Simulation summary

Crystal, Space group, Functional, Result
V₄CrRh, "Cmmm, #65", r2SCAN, volume of the conventional unit cell 155.6 Å³; number of formula units Z 2
FePO, "P2₁/c, #14", HSE06, volume of the conventional unit cell (12 atoms) 131.1 Å³
NbSe₂F, "P2₁2₁2₁, #19", PBEsol, volume of the conventional unit cell (Z = 4) 382.3 Å³
AcMnN2, P1, r2SCAN, volume of the conventional unit cell 191.6 Å³; number of atoms in the cell 12
SrAcCu₂Sb₂, "P3̄m1, #164", r2SCAN, volume of the conventional unit cell (6 atoms) 159.1 Å³; volume per atom 26.51 Å³
TiMoC₂, "R3̄m, #166", r2SCAN, "volume of the conventional unit cell (hexagonal axes, 24 atoms) 246.7 Å³"
Zn₆Se₃TeS₂, "P2, #3", r2SCAN, volume of the conventional unit cell 245.7 Å³; number of atoms in the cell 12
Nb₆Sb₃Te₁₁, "R3m, #160", r2SCAN+rVV10, volume of the conventional unit cell (hexagonal axes) 1443 Å³; number of atoms in the cell 60
CsSrTeF, "P4/nmm, #129", SevenNet-0 (machine-learned potential), volume of the conventional unit cell (8 atoms) 256.1 Å³
ScOF, "R3̄m, #166", r2SCAN, "volume of the conventional unit cell (hexagonal axes, 18 atoms) 194.6 Å³; volume per atom 10.81 Å³"
BeSiSb₂, "I4̄2d, #122", r2SCAN, volume of the conventional unit cell 393.1 Å³; number of formula units Z 4
GeCrTe3, R-3, PBE+D3(BJ), "volume of the conventional unit cell (hexagonal axes, 30 atoms) 795.0 Å³"
AgZn₂AlS₄, "I4̄, #82", r2SCAN, volume of the conventional unit cell (Z = 2) 325.8 Å³
Ti2TaRu3, Cmmm, PBEsol, volume of the conventional unit cell (12 atoms) 175.0 Å³
rock-salt CdTe, Fm-3m, PBE, volume of the conventional unit cell 230.4 Å³; number of atoms in the cell 8
MgV2Te4, C2/m, MACE-MPA-0 (machine-learned potential), volume of the conventional unit cell 360.1 Å³; number of formula units Z 2; volume per atom 25.72 Å³
LiAl(SO₄)₂, "C2/m, #12", r2SCAN, volume of the conventional unit cell 258.5 Å³; number of atoms in the cell 24
CoPd₃Pt₃, "R3m, #160", PBEsol, volume of the conventional unit cell (hexagonal axes) 299.6 Å³; number of atoms in the cell 21
Ru3Rh13, Amm2, r2SCAN, volume of the conventional unit cell 437.4 Å³; number of atoms in the cell 32; volume per atom 13.67 Å³
YSeO₃F, "P2₁/m, #11", r2SCAN, volume of the conventional unit cell 200.5 Å³; number of formula units Z 2
SrCaPbSnO6, Pc, r2SCAN+rVV10, volume of the conventional unit cell 268.1 Å³; number of formula units Z 2
layered perovskite Sr₂MoO₄, -, PET-OMat-S (machine-learned potential), volume of the conventional unit cell 208.9 Å³; number of formula units Z 2
MgHfO₃, "Pm3̄m, #221", AM05, volume of the conventional unit cell (Z = 1) 66.36 Å³
SrHI₂, "C2/m, #12", r2SCAN+rVV10, volume of the conventional unit cell (Z = 4) 559.4 Å³; volume per atom 34.96 Å³
AgLiTa₂S₆, "Cmmm, #65", PBEsol, volume of the conventional unit cell 387.8 Å³; number of atoms in the cell 20
Fe₁₁CuAl₂₂, "P4mm, #99", r2SCAN, volume of the conventional unit cell 430.1 Å³; number of formula units Z 1
Pb2HfZrO6, P4/mmm, MACE-MPA-0 (machine-learned potential), volume of the conventional unit cell (10 atoms) 146.3 Å³
C₁₄H₁₈N₄Se₂, "P1̄, #2", r2SCAN+rVV10, volume of the conventional unit cell (76 atoms) 719.0 Å³; volume per atom 9.460 Å³
AgAu₅In₂, "I4/mmm, #139", r2SCAN, volume of the conventional unit cell 294.7 Å³; number of atoms in the cell 16; volume per atom 18.42 Å³
In₂Ta₃S₆, "R32, #155", r2SCAN+rVV10, "volume of the conventional unit cell (hexagonal axes, Z = 3) 707.9 Å³"
RbNi₄Pb₄Bi₈, "P2₁, #4", r2SCAN, volume of the conventional unit cell 1135 Å³; number of formula units Z 2
high-temperature La₂WO₆, -, HSE06, volume of the conventional unit cell 809.5 Å³; number of formula units Z 6; volume per atom 14.99 Å³